First-principles data

Ni₅Cu₃ (Cmmm, No. 65)
functional: MACE-MPA-0 (machine-learned potential)
cell volume V: 181.0 Å³
number of atoms in the cell: 16

Sr₃CaAu₆Ag₂ (F222, No. 22)
functional: GGA-PBEsol
unit cell volume (48 atoms): 1151 Å³

TaW2Mo2 (I4/mmm)
functional: EAM (force field)
volume of the conventional unit cell: 161.6 Å³
number of atoms in the cell: 10
volume per atom: 16.16 Å³

ScAgAl₂ (Pnma, No. 62)
functional: r²SCAN
conventional cell volume (16 atoms): 286.9 Å³
volume per atom: 17.93 Å³

Mg₂InSbN₄ (Pmn2₁, No. 31)
functional: r²SCAN
cell volume V (16 atoms): 222.8 Å³

SrCaLa₂Pt₈ (C2/m, No. 12)
functional: r²SCAN
conventional cell volume: 547.5 Å³
number of atoms in the cell: 24
volume per atom: 22.81 Å³

Ti6CoCuRh4 (I4/mmm)
functional: HSE
remark: doubtful
unit cell volume: 345.9 Å³
number of formula units Z: 2

Sr2MgWO6 (I4/m)
functional: DFT-LDA
unit cell volume (20 atoms): 237.5 Å³

Rb₈Au₅Br (I4̄, No. 82)
functional: r²SCAN
volume of the unit cell (28 atoms): 1109 Å³

RuBi4Br2 (I4/m)
functional: r²SCAN+D3(BJ)
cell volume V: 880.8 Å³
number of formula units Z: 4
volume per atom: 31.46 Å³

WMo (Cmmm)
functional: AM05
conventional cell volume: 62.18 Å³
number of atoms in the cell: 4

BiGaN₂ (P3m1, No. 156)
functional: SevenNet-0 (machine-learned potential)
unit cell volume: 63.19 Å³
number of formula units Z: 1

CoNiSi4 (R-3m)
functional: GGA-PBE
unit cell volume (hexagonal axes, 18 atoms): 233.8 Å³

half-Heusler YNiBi
functional: SevenNet-l3i5 (machine-learned potential)
unit cell volume: 274.1 Å³
number of formula units Z: 4

In₂GeTe (I4̄2d, No. 122)
functional: HSEsol
unit-cell volume: 506.6 Å³
number of formula units Z: 4

MnS₃ (Im3̄, No. 204)
functional: GGA-PBE
cell volume: 494.4 Å³
number of formula units Z: 8

Pd4Ag3Au (R-3m)
functional: GGA-PBEsol
unit-cell volume (hexagonal axes, Z = 3): 372.8 Å³

BiCuOS (P4/nmm, No. 129)
functional: MS-B86bl
volume of the unit cell (8 atoms): 129.3 Å³

CdGa₂SiAs₄ (I4̄2m, No. 121)
functional: HSE
conventional cell volume (16 atoms): 374.2 Å³

AlGaAs2 (Pmc21)
functional: SevenNet-l3i5 (machine-learned potential)
volume of the unit cell: 190.0 Å³
number of formula units Z: 2

KCo₂Sn₂ (I4/mmm, No. 139)
functional: r²SCAN
volume of the unit cell: 222.1 Å³
number of formula units Z: 2

KNa₃RuO₅ (C2/m, No. 12)
functional: r²SCAN
unit cell volume: 576.8 Å³
number of atoms in the cell: 40

Li₂In₂GeS₆ (Cc, No. 9)
functional: vdW-DF2
unit cell volume (Z = 4): 1089 Å³

Ta2Co3Au2 (R-3m)
functional: r²SCAN
volume of the unit cell (hexagonal axes): 315.8 Å³
number of formula units Z: 3
volume per atom: 15.04 Å³

rock-salt TiN
functional: r²SCAN
volume of the unit cell: 76.24 Å³
number of formula units Z: 4
volume per atom: 9.530 Å³

L21 Co₂FeSi
functional: HSEsol
volume of the unit cell: 172.2 Å³
number of atoms in the cell: 16

AlGaP₂S₆Se₂ (P1, No. 1)
functional: r²SCAN
cell volume V: 285.0 Å³
number of formula units Z: 1

Be(N₃)Cl (P2/c, No. 13)
functional: r²SCAN
unit cell volume: 152.8 Å³
number of formula units Z: 2

B₅C₃₆N₅ (P1, No. 1)
functional: r²SCAN
cell volume: 426.0 Å³
number of atoms in the cell: 46

LaLuO3 (Pnma)
functional: r²SCAN
conventional cell volume (Z = 4): 292.6 Å³
volume per atom: 14.63 Å³

NbIBr₂Cl (C2/m, No. 12)
functional: r²SCAN+rVV10
unit-cell volume (Z = 4): 600.8 Å³

TiAl₃ (P1̄, No. 2)
functional: GGA-PBEsol
cell volume V: 62.27 Å³
number of formula units Z: 1
volume per atom: 15.57 Å³